{"compound": "BaPdPt2", "space_group": "R-3m", "method": "r2SCAN", "minimum Pd–Pt interatomic distance [Å]": 2.71, "minimum Ba–Pd interatomic distance [Å]": 3.20, "minimum Ba–Pt interatomic distance [Å]": 3.21}
{"compound": "Pb₂RbCsSb₂", "space_group": "P3m1, #156", "method": "r2SCAN+rVV10", "minimum Pb–Sb interatomic distance [Å]": 3.01, "minimum Rb–Sb interatomic distance [Å]": 3.59, "minimum Cs–Sb interatomic distance [Å]": 3.72}
{"compound": "Ga₄AuIrY₂", "space_group": "Amm2, #38", "method": "r2SCAN", "distance between nearest gallium atoms [Å]": 2.56, "minimum Ir–Ga interatomic distance [Å]": 2.61, "minimum Au–Ga interatomic distance [Å]": 2.67, "minimum Y–Ir interatomic distance [Å]": 2.93, "minimum Y–Au interatomic distance [Å]": 2.96}
{"compound": "OsPa₂Si₂", "space_group": "Immm, #71", "method": "r2SCAN", "distance between nearest silicon atoms [Å]": 2.42, "minimum Os–Si interatomic distance [Å]": 2.49, "minimum Pa–Si interatomic distance [Å]": 2.93}
{"compound": "Sn₅NiY₃", "space_group": "P-62m, #189", "method": "r2SCAN", "minimum Ni–Sn interatomic distance [Å]": 2.77, "minimum Y–Ni interatomic distance [Å]": 2.91, "distance between nearest tin atoms [Å]": 3.05}
{"compound": "YSc2Te", "space_group": "Cmcm", "method": "r2SCAN+rVV10", "minimum Sc–Te interatomic distance [Å]": 2.94, "minimum Y–Te interatomic distance [Å]": 3.14}
{"compound": "CuLa₃GeSe₇", "space_group": "P6₃, #173", "method": "r2SCAN+rVV10", "minimum Ge–Se interatomic distance [Å]": 2.32, "minimum Cu–Se interatomic distance [Å]": 2.37, "minimum La–Se interatomic distance [Å]": 2.98}
{"compound": "TbLiK₂Cl₆", "space_group": "P2₁/c, #14", "method": "r2SCAN+rVV10", "minimum Li–Cl interatomic distance [Å]": 2.54, "minimum Tb–Cl interatomic distance [Å]": 2.63, "minimum K–Cl interatomic distance [Å]": 3.12}
{"compound": "Ga₂ZnY", "space_group": "Cmcm, #63", "method": "r2SCAN", "distance between nearest gallium atoms [Å]": 2.58, "minimum Zn–Ga interatomic distance [Å]": 2.65, "minimum Y–Ga interatomic distance [Å]": 2.96}
{"compound": "Ir₃Zr₂Mg₂", "space_group": "R-3m, #166", "method": "r2SCAN", "minimum Mg–Ir interatomic distance [Å]": 2.69, "minimum Zr–Ir interatomic distance [Å]": 2.69}
{"compound": "Re₂Ra₃O₉", "space_group": "R-3m, #166", "method": "r2SCAN", "minimum Re–O interatomic distance [Å]": 1.83, "minimum Ra–O interatomic distance [Å]": 2.82}
{"compound": "Ni₂Co", "space_group": "C2/m, #12", "method": "r2SCAN", "distance between nearest cobalt atoms [Å]": 2.43, "minimum Co–Ni interatomic distance [Å]": 2.43, "distance between nearest nickel atoms [Å]": 2.43}